Computed values

We ran r2SCAN+rVV10 on TlSrOBr in P21/m, #11 and found that its volume is 28 Å³ per atom. We ran DFT (PBE) on TaNbAl2 in Fm-3m, #225 (with the lattice vectors of TaNbMo2) and found that its density of states within about 0.2 eV of the Fermi level is 1.055 states/eV per atom and its mean Fermi velocity is 3.965 10⁵ m/s. We ran r2SCAN meta-GGA on NbSiSb in P4/nmm and found that its resistivity at 300 K of a square wire 8 nm wide in r2SCAN is 68.8 μΩ cm. When Si3O4Br2Cl2 in I41, #80 is calculated with r2SCAN meta-GGA, the theoretical band gap is 6.1 eV. We ran r2SCAN+rVV10 on tetragonal Rb2TeI6 in P4/mnc and found that its theoretical Kane energy of the transition across the least direct gap is 1.30 eV. When Ga3AlP4 in R3m, #160 (ε_biax = +2.4% in the (0001) plane) is calculated with revTPSS, the mean electron effective mass is 0.19 electron masses. When TiMoC in I-4m2, #119 is calculated with r2SCAN meta-GGA, the bulk modulus is 204 GPa. We ran r2SCAN meta-GGA on NaVF3 in R3c and found that its largest atomic moment is 2.25 μB, its magnetisation is 0.00 T and its lead of parallel spins over the best other order is -6 meV per magnetic atom.